Simulation summary

- AuCr2S4 [Fd-3m]: r²SCAN V/N 18.4 Å3/atom
- Zr2Ni2As3 [C2/m]: r²SCAN intraband plasma frequency 2.40 eV, √⟨v_F²⟩ 2.90 ×10⁵ m/s, ρ_0 × λ 27.0 ×10⁻¹⁶ Ω m², minimum plasma frequency 2.16 eV, Drude plasma energy (maximum over directions) 2.54 eV, product of bulk resistivity and mean free path (ρ_0λ) along the optimal axis 25.5 ×10⁻¹⁶ Ω m²
- SiBr2F10 [P21/c]: r2SCAN+rVV10 calculated energy band gap 3.63 eV
- AuS2Cl [C2221], +0.5% uniaxial strain along [100]: PBEsol+D3 hole effective mass (harmonic mean over directions) 1.570 m₀